formula & symmetry & theory & Fermi-level DOS including spin-orbit effects [per eV per atom] \\
\hline
AuPd$_9$V$_2$ & P4/mmm, tetragonal & DFT-r2SCAN & 0.88 \\
TaMgSrBaO$_6$ & F-43m, cubic & DFT-r2SCAN & 0.42 \\